DFT results

| Compound | Symmetry | Functional | Magnetic moment [μB per atom] |
|---|---|---|---|
| AlBN2 | I-42d | r2SCAN meta-GGA | 0.00 |